Calculated properties

orthorhombic CdBrF (Pmmn) / r²SCAN+D4 / cell volume V: 138.5 Å³ / number of formula units Z: 2 / volume per atom: 23.08 Å³
monoclinic ScGaAl<sub>6</sub>N<sub>8</sub> (C2/m) / GGA-PBEsol / conventional cell volume (32 atoms): 283.5 Å³
cubic CrSBr (F-43m) / r²SCAN+rVV10 / unit cell volume: 1056 Å³ / number of formula units Z: 16 / volume per atom: 21.99 Å³
TaNi2Ru (Cmcm) / r²SCAN / unit cell volume: 205.8 Å³ / number of atoms in the cell: 16
TiNbSn2As2 (P4mm) / HSE / unit cell volume (Z = 1): 117.4 Å³ / volume per atom: 19.56 Å³
tetragonal RbAgBr<sub>2</sub> (P4/nmm) / mBEEF / unit cell volume: 285.2 Å³ / number of formula units Z: 2 / volume per atom: 35.65 Å³
KLa2TaS4O2 (P-1) / r²SCAN / volume of the unit cell (Z = 1): 229.7 Å³
GeSn3O8 (R3m) / MACE-MPA-0 (machine-learned potential) / volume of the unit cell (hexagonal axes, 36 atoms): 995.9 Å³
monoclinic CaZn<sub>2</sub>N<sub>2</sub> (P2/m) / r²SCAN / volume of the conventional unit cell (5 atoms): 67.49 Å³
TiV3B8 (P6/mmm) / r²SCAN / unit cell volume (Z = 1): 95.16 Å³
tetragonal TiSi<sub>5</sub>Mo<sub>2</sub>Ru<sub>4</sub> (I4/mmm) / GGA-PBEsol / cell volume (24 atoms): 312.4 Å³
SrCdBiH (P4/nmm) / r²SCAN+D4 / unit cell volume (8 atoms): 192.2 Å³ / volume per atom: 24.03 Å³
hexagonal NaSnP (P6<sub>3</sub>mc) / HSEsol / unit cell volume: 149.8 Å³ / number of atoms in the cell: 6
tetragonal Fe<sub>2</sub>Pt<sub>3</sub>Ni (P4/mmm) / GGA-PBEsol / unit cell volume (6 atoms): 79.27 Å³
ScIn3Se6 (R-3m) / r²SCAN+rVV10 / unit cell volume (hexagonal axes, Z = 3): 747.3 Å³
cubic AlGa<sub>3</sub>N<sub>4</sub> (Pm-3m) / GGA-PBEsol / unit-cell volume: 73.20 Å³ / number of atoms in the cell: 8 / volume per atom: 9.150 Å³